Simulation summary

crystal & space group & case & method & result \\
\hline
tantalum disulfide (TaS2) & R-3m, #166 & under uniaxial strain of -2% in the [0001] direction & r2SCAN+D3(BJ) & average lateral strain 0.138 % \\
TaWS2Se2 & P3m1, #156 & neutral S-on-W antisite (S_W), 24-atom supercell & r2SCAN+D3(BJ) & mean outward displacement of first-shell atoms from the defect site 0.105 Å; largest host-atom relaxation distance 0.187 Å \\